{"formula": "wurtzite cadmium sulphide", "xc": "r2SCAN+D3(BJ)-ATM", "unit-cell volume [Å³]": 100.4, "number of formula units Z": 2}
{"formula": "In3SbSe6", "sg": "P2_1/m, monoclinic", "xc": "r2SCAN+rVV10", "unit-cell volume (Z = 2) [Å³]": 515.8}
{"formula": "Cu5Y18NaSi6S42", "sg": "R3, rhombohedral", "xc": "r2SCANh", "unit-cell volume (hexagonal axes) [Å³]": 4359, "number of formula units Z": 3}
{"formula": "AlZn2AgSe3S", "sg": "Cm, monoclinic", "xc": "r2SCAN+rVV10", "unit-cell volume (16 atoms) [Å³]": 359.7}